DFT results

| formula | space group | method | remark | result | experiment |
|---|---|---|---|---|---|
| Fe$_2$OBr$_3$ | C2/m, No. 12 | r2SCAN+U+rVV10 | - | E_above_hull 140 meV per atom; D$_{calc}$ 4.65 g/cm^3 | - |
| Cs2LiIr(CN)6 | Fm-3m | r²SCAN | - | E_above_hull 14 meV per atom; cohesive energy per atom 5.60 eV atom⁻¹; D$_{calc}$ 3.35 g/cm^3; E$_{form}$ (SOC) -0.320 eV atom⁻¹ | - |
| CsK$_2$LiBr$_4$ | Cmcm, No. 63 | r2SCAN+rVV10 | - | E_above_hull 15 meV per atom; cohesive energy per atom 3.20 eV atom⁻¹; D$_{calc}$ 3.19 g/cm^3 | - |
| NaTl2AsCl6 | R-3 | r2SCAN+rVV10 | - | E_above_hull 30 meV per atom; cohesive energy per atom 2.93 eV atom⁻¹; D$_{calc}$ 4.51 g/cm^3; E$_{form}$ (SOC) -1.215 eV atom⁻¹ | - |
| YUSi$_2$O$_8$ | I-4m2, No. 119 | r2SCAN+U | - | E_above_hull 10 meV per atom; D$_{calc}$ 5.82 g/cm^3 | - |
| Sr$_3$GeO | Imma, No. 74 | r2SCAN+rVV10 | - | E_above_hull 0.0 meV per atom; cohesive energy per atom 4.18 eV atom⁻¹; D$_{calc}$ 4.60 g/cm^3 | - |
| HoN | Fm-3m | r²SCAN | 4f levels left out | E_above_hull 0.0 meV per atom; D$_{calc}$ 10.4 g/cm^3 | density 10.26 g/cm³ (cubic, theoretical) |
| Cs2RbCrH6 | Fm-3m | r²SCAN | - | E_above_hull 0.0 meV per atom; cohesive energy per atom 2.26 eV atom⁻¹; D$_{calc}$ 3.66 g/cm^3 | - |
| HfSe$_2$Cl$_{12}$ | Fdd2, No. 43 | r2SCAN+rVV10 | - | E_above_hull 0.0 meV per atom; cohesive energy per atom 2.94 eV atom⁻¹; D$_{calc}$ 3.22 g/cm^3; E$_{form}$ (SOC) -1.084 eV atom⁻¹ | - |
| rhombohedral Sr4Th3PuN8 | R-3m, rhombohedral | r²SCAN | - | E_above_hull 18 meV per atom; cohesive energy per atom 5.63 eV atom⁻¹; D$_{calc}$ 8.14 g/cm^3; E$_{form}$ (SOC) -1.475 eV atom⁻¹ | - |
| K$_2$SiO$_2$(NH$_2$)$_2$ | P2$_1$/c, No. 14 | r²SCAN | - | E_above_hull 0.0 meV per atom; cohesive energy per atom 4.07 eV atom⁻¹; D$_{calc}$ 2.27 g/cm^3 | - |
| MgTaNbO$_6$ | P2$_1$2$_1$2, No. 18 | r²SCAN | - | E_above_hull 0.0 meV per atom; cohesive energy per atom 6.75 eV atom⁻¹; D$_{calc}$ 6.41 g/cm^3; E$_{form}$ (SOC) -3.065 eV atom⁻¹ | - |
| Pr$_6$N$_3$S$_4$Cl | Pnma, No. 62 | r²SCAN | 4f levels left out | E_above_hull 54 meV per atom; D$_{calc}$ 5.39 g/cm^3 | - |
| C$_{14}$H$_{18}$Cl$_2$N$_2$S$_2$ | P2$_1$/c, No. 14 | r2SCAN+rVV10 | - | E_above_hull 168 meV per atom; cohesive energy per atom 4.57 eV atom⁻¹; D$_{calc}$ 1.40 g/cm^3 | - |
| BaHgUBr$_6$ | P-31c, No. 163 | r2SCAN+rVV10 | - | E_above_hull 132 meV per atom; cohesive energy per atom 3.60 eV atom⁻¹; D$_{calc}$ 4.69 g/cm^3; E$_{form}$ (SOC) -1.584 eV atom⁻¹ | - |
| CsBaPuCl$_6$ | P-31c, No. 163 | r2SCAN+U | - | E_above_hull 52 meV per atom; D$_{calc}$ 3.27 g/cm^3 | - |
| La3ScS6 | R-3 | r2SCAN+rVV10 | - | E_above_hull 77 meV per atom; cohesive energy per atom 5.94 eV atom⁻¹; D$_{calc}$ 3.97 g/cm^3 | - |
| C$_{17}$H$_{14}$Cu$_2$I$_2$NP | P-1, No. 2 | r2SCAN+rVV10 | - | E_above_hull 182 meV per atom; cohesive energy per atom 4.96 eV atom⁻¹; D$_{calc}$ 2.39 g/cm^3; E$_{form}$ (SOC) -0.006 eV atom⁻¹ | - |
| RbTl(CO$_3$)$_2$ | C2/c, No. 15 | r²SCAN | - | E_above_hull 0.0 meV per atom; cohesive energy per atom 4.94 eV atom⁻¹; D$_{calc}$ 4.88 g/cm^3; E$_{form}$ (SOC) -1.421 eV atom⁻¹ | - |
| Cs$_2$MgSn$_3$Se$_8$ | P2$_1$2$_1$2$_1$, No. 19 | r2SCAN+rVV10 | - | E_above_hull 0.0 meV per atom; cohesive energy per atom 3.42 eV atom⁻¹; D$_{calc}$ 4.56 g/cm^3; E$_{form}$ (SOC) -0.887 eV atom⁻¹ | density 4.553 g/cm³ (orthorhombic, calculated from X-ray cell) |
| Hg$_2$Ni$_2$SF$_6$ | Fd-3m, No. 227 | r2SCAN+U | - | E_above_hull 0.0 meV per atom; D$_{calc}$ 7.14 g/cm^3; E$_{form}$ (SOC) -1.800 eV atom⁻¹ | - |
| K$_2$NaIrF$_6$ | I4/m, No. 87 | r²SCAN | - | E_above_hull 0.0 meV per atom; cohesive energy per atom 4.05 eV atom⁻¹; D$_{calc}$ 4.62 g/cm^3; E$_{form}$ (SOC) -2.548 eV atom⁻¹ | - |
| C19H15BrN2O | P-1 | r2SCAN+rVV10 | - | E_above_hull 228 meV per atom; cohesive energy per atom 5.18 eV atom⁻¹; D$_{calc}$ 1.60 g/cm^3 | - |
| RaSr$_2$CoO$_5$ | I4/mcm, No. 140 | r2SCAN+U | One compound that might be among its lowest competing phases, Ra8Co7O21 (structure by analogy, space group Fdd2, with 72 atoms in its primitive cell), went uncalculated, so the energy above the hull may be too low | E_above_hull 0.0 meV per atom | - |